Computed values

[r²SCAN] Er₃Cu₄Sn₄ [C2/m] (remark: 4f levels left out): E above hull = 17 meV/atom, DOS at the Fermi level = 0.21 per eV per atom, bare Sommerfeld coefficient = 5.3 mJ/(mol K²), mass density = 9.25 g/cm3, ΔE_f with SOC = -0.542 eV per atom
[r²SCAN] SrAuGa2Al [Imm2]: E above hull = 0.0 meV/atom, crystal binding energy relative to isolated atoms = 3.49 eV per atom, DOS at the Fermi level = 0.32 per eV per atom, bare Sommerfeld coefficient = 3.70 mJ/(mol K²), mass density = 7.14 g/cm3, ΔE_f with SOC = -0.611 eV per atom
[r²SCAN] Mg₂HfSn [P4/mmm]: E above hull = 82 meV/atom, crystal binding energy relative to isolated atoms = 3.43 eV per atom, DOS at the Fermi level = 0.41 per eV per atom, bare Sommerfeld coefficient = 3.92 mJ/(mol K²), mass density = 6.87 g/cm3, ΔE_f with SOC = -0.170 eV per atom
[r²SCAN] Mo₃RuBe₈ [P3m1]: E above hull = 5 meV/atom, crystal binding energy relative to isolated atoms = 4.82 eV per atom, DOS at the Fermi level = 0.30 per eV per atom, bare Sommerfeld coefficient = 8.5 mJ/(mol K²), mass density = 6.33 g/cm3